crystal	space group	method	result
Ga₂Zn₂ScLa	P3̄m1	r2SCAN meta-GGA	G-modulus 59.0 GPa; Young's modulus 142 GPa; Poisson's ratio σ 0.20; density ρ 6.23 g/cc; K 77.9 GPa; universal anisotropy index A^U 0.20
Zn₂CaF₆	P3̄1m	r2SCAN meta-GGA	G-modulus 31.6 GPa; Young's modulus 84.3 GPa; Poisson's ratio σ 0.33; density ρ 4.06 g/cc; K 82.0 GPa; universal anisotropy index A^U 0.95
L11 PtPd	R3̄m	r2SCAN meta-GGA	G-modulus 59.4 GPa; Young's modulus 164 GPa; Poisson's ratio σ 0.38; density ρ 16.6 g/cc; K 230 GPa; universal anisotropy index A^U 0.92
BeB2C2	Pm	r2SCAN meta-GGA	G-modulus 139 GPa; Young's modulus 332 GPa